compound & space group & method & remark & result \\
\hline
CaCo2O4 & Pmmn & r²SCAN+U & - & cell volume V (28 atoms) 299.0 Å³; volume per atom 10.68 Å³ \\
orthorhombic Ba$_3$SeS$_2$ & No. 71 & r²SCAN+rVV10 & - & cell volume V (12 atoms) 405.4 Å³ \\
trigonal NiAuAl$_4$ & No. 156 & PET-OMat-S (machine-learned potential) & - & cell volume V 92.18 Å³; number of atoms in the cell 6 \\
rhombohedral CuRhSe$_2$ & No. 160 & r2SCAN & - & cell volume V (hexagonal axes) 224.8 Å³; number of formula units Z 3 \\
rhombohedral Zn$_3$In$_2$Se$_6$ & No. 146 & r2SCAN & - & cell volume V (hexagonal axes) 849.0 Å³; number of formula units Z 3 \\
YCoZn4 & R3m & r2SCAN & - & cell volume V (hexagonal axes, Z = 3) 277.4 Å³; volume per atom 15.41 Å³ \\
trigonal Li$_2$Y(BH$_4$)S$_2$ & No. 143 & r²SCAN0 & - & cell volume V (Z = 1) 125.2 Å³ \\
rhombohedral WMo$_3$ & No. 166 & PET-MAD-S 1.6 (machine-learned potential) & - & cell volume V (hexagonal axes) 190.4 Å³; number of atoms in the cell 12 \\
tetragonal TlAl$_2$AsS$_2$ & No. 115 & r²SCAN+rVV10 & - & cell volume V 137.9 Å³; number of atoms in the cell 6 \\
rocksalt calcium selenide & No. 225 & PBE & - & cell volume V 212.0 Å³; number of atoms in the cell 8 \\
LuNiBC & P4/nmm & MACE-MPA-0 (machine-learned potential) & - & cell volume V 90.84 Å³; number of atoms in the cell 8 \\
tetragonal Ni$_6$Ga$_4$AlIn & No. 139 & MACE-MPA-0 (machine-learned potential) & - & cell volume V (Z = 2) 309.6 Å³ \\
Sc2CuAu & P4/mmm & PET-MAD-S 1.6 (machine-learned potential) & - & cell volume V (Z = 1) 73.62 Å³ \\
trigonal NaBaPO$_4$ & No. 156 & r2SCAN & - & cell volume V (Z = 2) 197.5 Å³ \\
tetragonal MoAl$_8$ & No. 139 & PBEsol & - & cell volume V (18 atoms) 282.6 Å³ \\
monoclinic TaNbAs$_2$ & No. 7 & PET-OMat-S (machine-learned potential) & - & cell volume V 142.0 Å³; number of formula units Z 2 \\
tetragonal Sr$_4$Ir$_4$Ga$_2$SiGe & No. 107 & PET-OMat-S (machine-learned potential) & - & cell volume V 571.0 Å³; number of formula units Z 2 \\
orthorhombic Zn$_4$S$_3$Te & No. 38 & PET-MAD-S 1.6 (machine-learned potential) & - & cell volume V 347.8 Å³; number of formula units Z 2; volume per atom 21.74 Å³ \\
HfTaB4 & P6/mmm & r2SCAN & - & cell volume V 56.76 Å³; number of formula units Z 1; volume per atom 9.460 Å³ \\
ThGa & R-3m & PET-OMat-S (machine-learned potential) & doubtful: it relaxed to a cell whose proportions differ from the given one's by over 8% & cell volume V (hexagonal axes, Z = 3) 168.4 Å³ \\
monoclinic RbGaC$_9$Te$_2$ & No. 12 & r²SCAN+rVV10 & - & cell volume V (Z = 8) 1880 Å³ \\
rhombohedral CsLiPb$_2$Te$_3$ & No. 160 & r2SCAN & - & cell volume V (hexagonal axes) 768.4 Å³; number of formula units Z 3 \\
PbGe & P63/mmc & PW91 & - & cell volume V 109.3 Å³; number of formula units Z 2 \\
monoclinic Cu$_2$HgGeSe$_3$Te & No. 8 & PBEsol & - & cell volume V 384.3 Å³; number of atoms in the cell 16 \\